{"formula": "C18H26Cl2N2", "sg": "#2", "xc": "r2SCAN+rVV10", "nearest neighbours (H–N) [Å]": 1.06, "nearest neighbours (C–H) [Å]": 1.08, "nearest neighbours (C–N) [Å]": 1.33, "nearest neighbours (C–C) [Å]": 1.38, "nearest neighbours (H–Cl) [Å]": 1.94}
{"formula": "fluorite-type PtSn2", "sg": "#225", "xc": "r²SCAN", "nearest neighbours (Pt–Sn) [Å]": 2.81}